Simulation summary

DFT-r2SCAN gives O2 Pu2 S1 (P6$_3$/mmc, #194) a ΔH$_f$ of -3.10 eV atom⁻¹. MS1 predicts that the Ge1 Sc2 Te4 (100) surface (I-4m2, #119) (14.6 Å film) has a theoretical minimum vertical band gap of 0.743 eV.